DFT results

We ran MACE-MPA-0 (machine-learned potential) on ZnCoZr (space group Cmcm) (ε = +1.6% along [001], all other strain components zero) and found that its strain energy E_s is 2.686 meV per atom and its axial stress under uniaxial loading (tensile positive) is 3.381 GPa.
When K2CsSi2NH4F20 (space group P21) is calculated with r2SCAN meta-GGA, the magnetic moment is 0.00 μB per atom.